DFT results

At the vdW-DF3-opt2 level, Zr4GeC2Se in P-6m2, No. 187 shows a volume of the unit cell of 130.7 Å³ and a number of formula units Z of 1.